Ba3SrRhO6 in R-3c, at 600 K; r2SCAN meta-GGA; lattice thermal conductivity along the a axis within a single 100 nm grain 1.5 W m-1 K-1; b-axis lattice thermal conductivity of a single 100 nm grain 1.5 W m-1 K-1; c-axis lattice thermal conductivity of a single 100 nm grain 2.2 W m-1 K-1
barium aluminum sulfide in P4/nbm, at T = 600 K; r2SCAN+rVV10; lattice thermal conductivity along the a axis within a single 100 nm grain 1.1 W m-1 K-1; b-axis lattice thermal conductivity of a single 100 nm grain 1.1 W m-1 K-1; c-axis lattice thermal conductivity of a single 100 nm grain 4.8 W m-1 K-1